First-principles data

| crystal | symmetry | theory | minimum first-shell distance around Hf [Å] | maximum distance from Hf to its first-shell neighbors [Å] |
|---|---|---|---|---|
| ordered Hf0.5Ti0.5Se2 | P2/m | r²SCAN+D3(BJ) | 2.645 | 2.647 |